Zr₂PbCaO₆ (No. 38) / PBEsol / cell volume V (Z = 2) 275.1 Å³
Tl₂As₂SnS₆ (No. 147) / PBE / volume of the unit cell (11 atoms) 297.3 Å³
CrVNbWC₃ (No. 6) / MACE-MPA-0 (machine-learned potential) / unit cell volume (14 atoms) 149.9 Å³
AlSc₂N₃ (No. 139) / SevenNet-l3i5+D3(BJ) (machine-learned potential) / conventional cell volume (Z = 2) 124.8 Å³
gamma''-FeN / r2SCAN / unit cell volume (8 atoms) 73.79 Å³ / volume per atom 9.223 Å³
BSi₂N (No. 25) / PET-MAD-S 1.6 (machine-learned potential) / volume of the unit cell (Z = 1) 43.46 Å³ / volume per atom 10.87 Å³
Mn₂Ti₃Sb₃O (No. 193) / r2SCAN / cell volume (Z = 2) 295.4 Å³ / volume per atom 16.41 Å³
USi2 (I41/amd) / PBEsol / cell volume V 207.1 Å³ / number of atoms in the cell 12